Simulation summary

Na2UO4 in Pbam, (100) surface, 14.2 Å film by HSE06 => avg. NN distance rNN 2.099 Å, slab thickness between the outermost nuclei 13.57 Å, shortest interatomic distance 1.865 Å
MgCd₂SnO₄ in #160, lattice parameters set to MgCd₂ZnO₄ values by r2SCAN => avg. NN distance rNN 2.041 Å, mean distance between the tin site and the 4 closest atoms 2.207 Å
In₄Sb in #164, lattice parameters set to In₄Bi values by PBEsol => avg. NN distance rNN 3.289 Å, mean distance between the antimony site and the 12 closest atoms 3.362 Å
Co₂CuAl₃ in #123, (100)-plane biaxial strain: +1.5%, cell clamped out of plane by r2SCAN => avg. NN distance rNN 2.487 Å, minimum first-shell distance around Co 2.463 Å, longest Co bond length in the first coordination shell 2.480 Å
YLuC3N6 in R3, on the lattice of LuScC3N6 by HSE06 => avg. NN distance rNN 1.403 Å, mean distance between the yttrium site and the 6 closest atoms 2.304 Å
(101̄0)-oriented GaBiTe₂ surface in #166, 6.3 Å thin film by r2SCAN => avg. NN distance rNN 2.890 Å, slab thickness between the outermost nuclei 5.886 Å, shortest interatomic distance 2.685 Å
VZr5C6 in C2/m, on the lattice of HfZr5C6 by r2SCAN => avg. NN distance rNN 2.307 Å, mean distance between the vanadium site and the 6 closest atoms 2.279 Å
Ta₂MoO₈ in #35, shear strain of +6.75% between the [010] and [001] directions by r2SCAN (remark: doubtful: the cells may differ in a second way, such as a distortion that only some of them made, so their differences needn't come from the stated change) => avg. NN distance rNN 1.866 Å
MgSnO₃ (magnesium metastannate) in #11, -2.4% strain along the [010] axis, no transverse cell relaxation by HSE06 => avg. NN distance rNN 1.986 Å, minimum first-shell distance around Sn 1.997 Å, longest Sn bond length in the first coordination shell 2.148 Å
Na2Cu2ZrS4 in C2/m, (010) surface, 7.4 Å film by HSE06 => avg. NN distance rNN 2.392 Å, slab thickness between the outermost nuclei 6.270 Å, shortest interatomic distance 2.210 Å
(101)-oriented Ru₂ZnAl₃ surface in #123, 5.8 Å thin film by r2SCAN => avg. NN distance rNN 2.463 Å, slab thickness between the outermost nuclei 4.772 Å, shortest interatomic distance 2.434 Å
ordered Mg₀.₂₅Hg₀.₇₅Se₀.₅Te₀.₅ in #35, lattice parameters set to MgCd₃Se₂Te₂ values by r2SCAN => avg. NN distance rNN 2.673 Å, mean distance between the mercury site and the 4 closest atoms 2.757 Å
(010)-oriented CaYCuTe₃ surface in #11, 6.3 Å thin film by HSE06 => avg. NN distance rNN 2.764 Å, slab thickness between the outermost nuclei 5.586 Å, shortest interatomic distance 2.519 Å